Computed values

formula	space group	functional	ω_upper/ω_lower of the lowest phonon gap (r2SCAN, 1 if none)	harmonic vibrational heat capacity per unit volume at 298 K calculated with r2SCAN [MJ/(m³·K)]
hexagonal VS (vanadium monosulfide)	P6_3/mmc, No. 194	harmonic phonons (r²SCAN, with PBEsol+U's Born charges)	1.13	2.338